First-principles data

MnIr2Ga (Fm-3m); rev-vdW-DF2 (remark: other calculations of this phase find no net moment); total spin moment: 4.03 μB per formula unit
Na2CuVO4 (Pc); DFT-r2SCAN; total spin moment: 0.00 μB per formula unit